Compound & Symmetry & Theory & Result \\
\hline
TiVBi & I4/mmm, no. 139 & r²SCAN+SOC & orbital moment per V atom (M ∥ c) -0.021 μB; Ti orbital magnetic moment (spin quantization axis along a) -0.002 μB; V orbital magnetic moment (spin quantization axis along a) -0.006 μB \\
K2Mn3(HPO3)4 & R-3m, no. 166 & r²SCAN+U & ω_max 2500 cm⁻¹; phonon band centre 584 cm⁻¹; Debye temperature θ_D from the average phonon frequency 1121 K; maximum phonon gap 1303 cm⁻¹; zero-point vibrational energy (ZPVE) 108.7 meV/atom; c_v at 298 K 0.699 kJ/(kg K) \\